Calculated properties

HSEsol gives La2S2Se (Immm) a calculated direct band gap of 3.007 eV.
GLLB-SC predicts that tetragonal PbTiO3 (P4mm) (+2% uniaxial strain along [100], other dimensions held) has a calculated direct band gap of 4.193 eV.
mBEEF predicts that SrBi2ZrO6 (R3) (at p = 4 GPa) has a calculated direct band gap of 3.582 eV.
HSE06 predicts that NaLiV2S4 (P-3m1) has a calculated direct band gap of 1.005 eV, a harmonic mean of the directional hole effective masses of 1.007 m0, a Voigt–Reuss–Hill shear modulus of 60.89 GPa, an E_VRH of 148.0 GPa, a C11 of 190.2 GPa and a C12 of 51.90 GPa.
HSE06 predicts that LuAgSSe (R-3m) (+3% biaxial strain in (11-20), no Poisson relaxation) has a calculated direct band gap of 2.175 eV.
r2SCAN predicts that Ba3Mg2Cu2As4 (P-3m1) has a calculated direct band gap of 0.869 eV.
HSE06 gives Ti4PtS10 (C2/m) a calculated direct band gap of 1.002 eV.
PBEsol gives RaAgSF (P4/nmm) a calculated direct band gap of 1.206 eV.
CAM-B3LYP gives Cu2InGaO4 (R-3m) a calculated direct band gap of 6.188 eV.
SCAN predicts that ScNiAs (F-43m) has a calculated direct band gap of 1.422 eV.
HSE06 gives Cd2Sc3InO8 (R-3m) a calculated direct band gap of 4.102 eV.
CAM-B3LYP gives Sr2ZrO2S2 (I4/mmm) a calculated direct band gap of 6.418 eV and a median optical excitation energy of 11.09 eV.
DD-PBE0 gives KHCl2 (I4/mcm) a calculated direct band gap of 8.805 eV.
AM05 predicts that KRbCaZn2Se4 (Cm) has a calculated direct band gap of 1.840 eV.
r2SCAN predicts that RbKAuAs (Ama2) (at 1.5 GPa) has a calculated direct band gap of 1.250 eV.
RS-DDH predicts that LaAlTa2O8 (P2/m) has a calculated direct band gap of 4.494 eV.
rev-vdW-DF2 predicts that HfTiO4 (hafnium titanate) (C2/m) has a calculated direct band gap of 2.999 eV.
vdW-DF-C09 gives LaHBrI (P3m1) (at the lattice parameters of LuHBrI) a calculated direct band gap of 2.474 eV.
r2SCAN gives NaBiW2Se8 (C2/m) (remark: doubtful: the gap is so narrow that the bands may be crossed or inverted) a calculated direct band gap of 0.251 eV.
WC+SOC predicts that zinc-blende ZnSe (F-43m) (+0.5% uniaxial strain along [110]) has a calculated direct band gap of 0.991 eV. Experiment gives unstrained ZnSe (sphalerite, F-43m) a band gap of 2.58 eV (at Γ).
MS1 predicts that CaCd2Al2Se6 (P1) has a calculated direct band gap of 2.299 eV.
r2SCANh gives Sc3AlN4 (Pmmn) (remark: doubtful) a calculated direct band gap of 1.305 eV.
B3PW91 gives AgCuMgSnTe4 (I-4) a calculated direct band gap of 1.126 eV.
DD-RSH-CAM gives Ba4SSe3 (P4/mmm) (at the lattice parameters of Sr4SSe3) a calculated direct band gap of 2.982 eV.
r2SCAN gives Rb6GaBAs4 (C2) a calculated direct band gap of 1.784 eV.
PBEsol gives KF2H (R-3m) a calculated direct band gap of 6.920 eV.
HSE12 predicts that a (10-10)-oriented Pb4S2SeTe surface (R-3m) (d_slab = 5.0 Å) has a calculated direct band gap of 1.642 eV.
HSE06 gives Sn2PtS3Se3 (Cm) (at p = 3 GPa) a calculated direct band gap of 1.756 eV.
HISS predicts that Mg2CdTe3 (Cc) has a calculated direct band gap of 3.017 eV.
HSE12s+SOC gives Cu2ZnHfS4 (I-42m) (ε_biax = -0.8% in the (001) plane) a calculated direct band gap of 2.546 eV.
TASK gives C24H16S2 (P2_1) (at p = 1 GPa) a calculated direct band gap of 2.054 eV.
HSE06 predicts that rock-salt BaO (Fm-3m) has a calculated direct band gap of 3.324 eV. As measured, it has a smallest direct gap of 3.98 eV (NaCl type, single crystal, 2 K, direct gap at X point).